Calculated properties

β′-AgZn [Pm-3m] / PET-OMAD-S (machine-learned potential) / cell volume V (Z = 1) 30.23 Å³ / volume per atom 15.11 Å³